{"formula": "orthorhombic SrPd₆Si₆", "sg": "Ibam, #72", "xc": "r²SCAN", "mean Bader atomic volume of strontium [Å3]": 17.0, "mean Bader atomic volume of palladium [Å3]": 17.9, "mean Bader atomic volume of silicon [Å3]": 13.2}
{"formula": "monoclinic NaCeP₄O₁₂", "sg": "P2₁/c, #14", "xc": "r2SCAN+U", "mean Bader atomic volume of sodium [Å3]": 9.1, "mean Bader atomic volume of cerium [Å3]": 17.4, "mean Bader atomic volume of phosphorus [Å3]": 2.8, "mean Bader atomic volume of oxygen [Å3]": 16.3}
{"formula": "triclinic Al₂Si₂O₅(OH)₄", "sg": "P1, #1", "xc": "r2SCAN+rVV10", "mean Bader atomic volume of aluminum [Å3]": 3.2, "mean Bader atomic volume of hydrogen [Å3]": 2.3, "mean Bader atomic volume of silicon [Å3]": 2.7, "mean Bader atomic volume of oxygen [Å3]": 15.5}
{"formula": "tetragonal Sr₂Au₄Zn₃Al", "sg": "P4̄m2, #115", "xc": "r²SCAN", "mean Bader atomic volume of strontium [Å3]": 19.1, "mean Bader atomic volume of gold [Å3]": 29.2, "mean Bader atomic volume of zinc [Å3]": 15.6, "mean Bader atomic volume of aluminum [Å3]": 11.0}